| formula | space group | theory | c<sub>33</sub> [GPa] | c<sub>44</sub> [GPa] | c<sub>66</sub> [GPa] | experiment |
|---|---|---|---|---|---|---|
| InLi | No. 227 | HSEsol | 55.1 | 42.0 | 42.0 | C44 = 26.66 GPa (single crystal, 293 K, ultrasonic) |